First-principles data

Crystal, Symmetry, System, Theory, Remark, Result
AuPd4Ti, Cmme, -, r2SCAN, -, absorption of a small sphere in water (400 to 700 nm) 9.6 μm²/μm³; absorption of a small sphere in water (700 to 1350 nm) 3.2 μm²/μm³
Rb3OCl, Pnma, -, r2SCAN+rVV10, -, hole mass (along b) 3.9 m_e
Mn6Zn2CN, Fm-3m, -, vdW-DF-C09, doubtful: it includes the strain energy of another functional's geometry, energy of mixing from Mn3ZnC and Mn3ZnN in the Pm-3m structure 22.77 meV/atom
OsAs2(010)/cubic cadmium sulfide (110) interface, -, -, r2SCAN+rVV10 with HSE06 band edges, -, valence offset (film less substrate) 0.73 eV; conduction offset (film less substrate) -0.12 eV
Rb2As3, Fmmm, -, HSE06, -, computed least direct gap 0.94 eV
TiZnBi2O6, I4mm, -, r2SCAN shifted to the HSE06 gap + spin-orbit coupling, -, computed onset above band gap 1.12 eV; onset of direct absorption at 10 per μm 3.73 eV; direct absorption at 589 nm 0.00 per μm; efficiency of an ideal solar cell 0.5 μm thick by direct absorption 0.6 %
Sc2C3N6, R-3c, 600 K, r2SCAN, -, isochoric heat capacity 2.50 MJ/(m³ K)
orthorhombic SiAs2, Pbam, "Te replacing As (Te(As)), 4h position, fractional coordinates 0.1, 0.61, 0.5", r2SCAN+rVV10 with HSE06 band edges, further charges may be stable, unpaired electrons (charge +1) 0.00; unpaired electrons (charge 0) 1
TbPd2Ga, Pnma, -, r2SCAN, -, elastic constant (C44) 34.9 GPa; elastic constant (C55) 45.0 GPa; elastic constant (C66) 41.4 GPa
In4ZnPd5, P4/mmm, -, r2SCAN, -, reflectance (450 nm) 40 %; reflectance (550 nm) 41 %; reflectance (633 nm) 66 %; reflectance (650 nm) 72 %
AlB2-type HoB2, -, -, r2SCAN, -, colour CIELAB (L*) 65; colour CIELAB (a*) 0.00; colour CIELAB (b*) 7; colour CIELAB (C*) 7
InY3N2, P6_3/mmc, "element: In, at: M", "r2SCAN, harmonic", -, root-mean-square displacement of In along one axis at 0 K by r2SCAN 0.0452 Å; root-mean-square displacement of In along one axis at 298 K by r2SCAN 0.116 Å
ZrMnCoGe, F-43m, -3% biaxial strain in the (001) plane, HSE06, -, volume 13 Å³ per atom
LiLa2VO6, P-1, -, r2SCAN, -, mean on site force constant (Li) 76 N/m; mean on site force constant (La) 196 N/m; mean on site force constant (V) 800 N/m; mean on site force constant (O) 197 N/m
Al2La2I, P6_3/mmc, "(10-10) face, Al2I termination above 4 La", r2SCAN+rVV10, -, outer atoms move out from slab middle (Al) 0.05 Å; outer atoms move out from slab middle (I) -0.09 Å
NaPrSe2O8, P-1, "N replacing O (N(O)), Wyckoff position 2i (0.27, 0.8, 0.98), chemical potentials set by the decomposition products", r2SCAN with HSE06 band edges, further charges may be stable, formation energy with Fermi level at valence band top (charge 0) 4.26 eV; formation energy with Fermi level at valence band top (charge -1) 7.96 eV
GaNi2Ca2, C2/c, -, r2SCAN, -, mean Bader charge (Ca) 1.29 e; mean Bader charge (Ni) -0.98 e; mean Bader charge (Ga) -0.63 e
Mn4WTa, P-3m1, -, r2SCAN, -, formation energy 0.0 eV per atom
PdSrAs, P6_3/mmc, -, r2SCAN, "metallic, and in good metals electrons carry most of the heat", electronic thermal conductivity by Wiedemann Franz at 300 K 23 W/(m K); bulk over shear modulus 2.31; longitudinal sound speed 4.23 km/s; transverse sound speed 2.22 km/s; mean sound speed 2.48 km/s; Debye temperature 257 K; minimum lattice thermal conductivity 0.58 W/(m K)
PdZn3Rb2F12, R-3m, -, r2SCAN, -, energy above hull 50 meV/atom; cohesive energy 3.56 eV/atom; density 4.13 g/cm³
silicon disulfide (100)/BaTiSi3O9(11-20) interface, -, -, r2SCAN+rVV10 with HSE06 band edges, -, valence offset (film less substrate) 1.21 eV; conduction offset (film less substrate) 0.0176 eV
Ni2PdTi2, P4/mbm, "(100) face, 10.1 Å thick", TM, doubtful: it includes the strain energy of another functional's geometry, surface energy 2.7 J/m²
MoAl2, Cmcm, -, r2SCAN, -, wavelength (dip in reflectance) 670 nm; reflectance (dip in reflectance) 43 %
KGaC2O6, R-3, -, r2SCAN, -, energy above hull 0.0 meV/atom; cohesive energy 5.37 eV/atom; density 3.20 g/cm³
α-Na2S2, -, p-type carriers, HSE06 + spin-orbit coupling, -, highest power factor over relaxation time (300 K) 11 ×10¹⁰ W/(m K² s); highest power factor over relaxation time (600 K) 32 ×10¹⁰ W/(m K² s); highest power factor over relaxation time (900 K) 54 ×10¹⁰ W/(m K² s)
PdLi3, Fm-3m, -, r2SCAN, "metallic, and in good metals electrons carry most of the heat", bulk over shear modulus 2.70; longitudinal sound speed 3.94 km/s; transverse sound speed 1.96 km/s; mean sound speed 2.20 km/s; Debye temperature 269 K; minimum lattice thermal conductivity 0.74 W/(m K)
GaCo2, Pnma, -, r2SCAN, -, largest atomic moment 1.61 μB; magnetisation 0.99 T; size of the spin polarisation at Fermi level 2 %; lead of parallel spins over the best other order 53 meV per magnetic atom
NbInO4, P2/c, -, CAM-B3LYP, -, lowest optical phonon at the zone centre (negative if imaginary) 122.2 cm⁻¹
GaInSb2, P-4m2, 4:4 superlattice, SOGGA, -, volume 31 Å³ per atom
Sn2Pb3S3Se2, R3m, -, HSE06, -, formation energy -0.5 eV per atom
PuRb2Cs3F9, P-3m1, -, r2SCAN+U, -, magnetic moment 0.3 μB per atom
TiHf2N, Cmmm, -, HSE12s, -, lowest optical phonon at the zone centre (negative if imaginary) 107.1 cm⁻¹